DFT results

[PBEsol] cubic potassium hexabromotellurate(IV) (space group Fm3̄m), -3% axial strain along [001] at fixed cross-section: electron effective mass m* = 0.32 m0
[vdW-DF-cx] H2AlCoO4 (space group Cm) (remark: doubtful): electron effective mass m* = 0.61 m0
[r²SCAN] AuSiAs (space group C2): electron effective mass m* = 0.35 m0
[PBEsol] AgLaKFrCl₆ (space group F4̄3m): electron effective mass m* = 0.44 m0
[r²SCAN+U] VAgLi₂Cl₆ (space group R3): electron effective mass m* = 7.90 m0
[r²SCAN] ordered Zr₀.₅Ti₀.₅O₂ (space group P2/c), -3% biaxial strain parallel to (010), zero out-of-plane strain: electron effective mass m* = 1.89 m0
[HLE17] GeGaF₅ (space group C2/c): electron effective mass m* = 1.07 m0
[r²SCAN] BaZrTi2O7 (space group C2) (remark: doubtful: two programs disagree under PBEsol): electron effective mass m* = 2.12 m0